Simulation summary

Within PBEsol, HfPtS4 (space group I41md) is found to have a mean density of states in a window of roughly ±0.4 eV centred on EF of 0.444 states/eV per atom.

Within r2SCAN, Ni7RhPd2 (space group C2) is found to have a mean density of states in a window of roughly ±0.4 eV centred on EF of 1.093 states/eV per atom, a spin polarization around the Fermi energy of -71.54 %, a maximum local spin moment of 0.907 Bohr magnetons and a ΔH_mix relative to Rh4Pd (Immm) and Ni4Pd (Immm) of -9.365 meV atom⁻¹.

1T-zirconium ditelluride (space group P-3m1) was studied in OFR2, where its mean density of states in a window of roughly ±0.4 eV centred on EF equals 0.288 states/eV per atom.

Within PBEsol, the (100) surface of Rh2Sb (space group Pnma) (11.4 Å film) is found to have a mean density of states in a window of roughly ±0.4 eV centred on EF of 0.842 states/eV per atom.

A Pt substitutional on Al (Pt_Al) in B2 PdAl (space group Pm-3m) (1 in 16) was studied in r²SCAN+SOC, where its mean density of states in a window of roughly ±0.4 eV centred on EF equals 0.281 states/eV per atom.

Neutral B in an interstitial position (B_i) in CaPtGa (space group P-6m2) (36-atom cell) was studied in r²SCAN+SOC, where its mean density of states in a window of roughly ±0.4 eV centred on EF equals 0.507 states/eV per atom.

Within HSEsol, Li2Ta3N5 (space group C2/m) is found to have a mean density of states in a window of roughly ±0.4 eV centred on EF of 0.119 states/eV per atom.

Within PBEsol, AgSbAs (space group P213) (at 1 GPa) is found to have a mean density of states in a window of roughly ±0.4 eV centred on EF of 0.433 states/eV per atom.

Within PBEsol, Cr3Co6InGa2 (space group Immm) is found to have a mean density of states in a window of roughly ±0.4 eV centred on EF of 1.021 states/eV per atom, a spin polarization around the Fermi energy of 75.86 %, a G_VRH of 76.94 GPa, a Young's modulus (Voigt–Reuss–Hill average) of 206.3 GPa, a highest Γ-point phonon frequency of the simulation cell of 275.9 cm-1 and a maximum local spin moment of 1.634 Bohr magnetons.

Ga5Al3N4As4 (space group R3m) was studied in MS-B86bl, where its mean density of states in a window of roughly ±0.4 eV centred on EF equals 0.064 states/eV per atom.

Y3PTe2 (space group P-3m1) was studied in r2SCAN, where its mean density of states in a window of roughly ±0.4 eV centred on EF equals 0.457 states/eV per atom.

SrCa3Au4 (space group P4/mmm) was studied in r²SCAN+SOC, where its mean density of states in a window of roughly ±0.4 eV centred on EF equals 0.564 states/eV per atom.